Calculated properties

Nb2Cr2CN (P21/m), neutral H interstitial, 24-atom cell / BLYP / density of states within about 0.4 eV of the Fermi energy: 0.444 states/eV per atom
manganese metavanadate (MnV$_{2}$O$_{6}$) (C2) / r²SCAN+U (remark: the magnetic order is undecided) / magnetic moment: 0.56 μB/atom
AgAuSn$_{2}$ (P$\bar{3}$m1) / MACE-MPA-0 (machine-learned potential) / lowest zone-center optical phonon frequency (negative if imaginary): 54.67 cm-1
FeCo$_{3}$Rh$_{4}$ (Im$\bar{3}$m) / GGA-PBE / magnetic moment: 1.70 μB/atom
Ag$_{2}$FeGaS$_{4}$ (I$\bar{4}$) / r²SCAN+rVV10, averaged at 300 K / average hole effective mass: 3.68 m₀
RaPtI$_{6}$ (R$\bar{3}$) / HSE / computed E$_{g}$: 1.66 eV
Sr$_{3}$AgNiO$_{5}$ (Imm2) / r²SCAN / density: 5.73 g/cm^3 / E$_{compound}$ − E$_{competing}$ phases: 105 meV atom⁻¹ / cohesive energy E$_{c}$: 4.77 eV atom⁻¹
hexagonal antiperovskite Ba$_{3}$NBi, (10$\bar{1}$0) surface plane, 13.5 Å film / GGA-PBE / surface EA: 2.62 eV
CsVBr$_{3}$ (Pm$\bar{3}$m) / r²SCAN+rVV10 / maximum local moment m$_{max}$: 2.58 μB / magnetic polarization J: 0.00 T / energy advantage of parallel spin alignment over the best alternative arrangement: -45 meV per magnetic atom [measured: CsVBr3 (CsNiCl3 type, P63/mmc): ordered moment 1.87 μB (for V, neutron diffraction)]
lithium zinc nitride (LiZnN) (F$\bar{4}$3m), at 5 GPa / PET-MAD-S 1.6 (machine-learned potential) / lowest zone-center optical phonon frequency (negative if imaginary): 366.3 cm-1 / direction-averaged lattice contribution to the thermal conductivity at room temperature: 20.35 W/mK / average lattice thermal conductivity of the isotopically pure crystal at room temperature: 25.48 W/mK
Li2SiO3 (Cmc21) / GGA-PBEsol / bulk elastic modulus: 79 GPa
NaCu$_{2}$SbS$_{4}$ (I$\bar{4}$2m) / HSE / magnetic moment: 0.00 μB/atom